Simulation summary

Crystal, Space group, Method, Remark, Result
Ca3Y2Sb4, Cmcm, r²SCAN, -, total magnetic moment per formula unit 0.00 Bohr magnetons
LiCaP, P4/nmm, r²SCAN, -, net magnetic moment 0.00 μB/formula unit
thulium aluminum garnet (Tm3Al5O12), -, r²SCAN, 4f moments left out, magnetic moment 0.00 μB/formula unit
Mn3MoRu2, P4/mmm, r²SCAN, doubtful; another spin order may be lower, total spin moment 7.56 μB/formula unit
CaFe2PdO5, P4/mbm, r²SCAN, -, total magnetic moment 0.00 μB per formula unit
BaMn2Al2, I4/mmm, PBEsol+SOC, -, total magnetic moment per formula unit 0.00 μB
Gd3RuO7, Cmcm, r2SCAN+rVV10, the magnetic order is undecided, magnetic moment 4.00 μB/formula unit
Ba2TiVO6, P4/mmm, WC, doubtful: the smearing may have much effect on the result; other calculations of this phase find no net moment, net magnetic moment 0.94 μB per formula unit